{"formula": "monoclinic indium(II) selenide", "sg": "C2/m", "case": "under 0.5 GPa", "xc": "PBE+D3(BJ)", "remark": "doubtful: this method may have relaxed the cell to another structure than the given one", "d_max from Se to its first coordination shell [angstrom]": 2.865, "change in cell volume [%]": -5.447}